Simulation summary

Q: What does rev-vdW-DF2 give for MoPt2Se6 (C2/m)?
A: The unit cell volume (18 atoms) is 405.7 Å³.

Q: What does DFT (LDA) give for NbS (Fm-3m)?
A: The unit cell volume (Z = 4) is 122.2 Å³.

Q: What does PET-OMat-S (machine-learned potential) give for Mn3NRh (Pm-3m)?
A: The unit cell volume (5 atoms) is 59.58 Å³.

Q: What does MACE-MPA-0 (machine-learned potential) give for Ni3Fe (I4/mmm)?
A: The unit cell volume is 89.40 Å³ and the number of atoms in the cell is 8.